Simulation summary

orthorhombic Ba2YInTe5 (barium yttrium indium telluride) (Cmc21, no. 36) was studied in r2SCAN, where its unit-cell volume equals 1339 Å³, its number of atoms in the cell equals 36 and its volume per atom equals 37.19 Å³.
InNbCu4 (F-43m) was studied in r2SCAN, where its unit-cell volume (Z = 4) equals 337.7 Å³.
Within HSE06, fluorite-type CrO2 (Fm-3m, no. 225) is found to have a unit-cell volume of 100.3 Å³, a number of formula units Z of 4 and a volume per atom of 8.359 Å³.
Within PET-OMat-S (machine-learned potential), orthorhombic Ag3CuIn8 intermetallic (C222, no. 21) (remark: doubtful: it relaxed to a cell whose proportions differ from the given one's by over 8%) is found to have a unit-cell volume (24 atoms) of 543.2 Å³.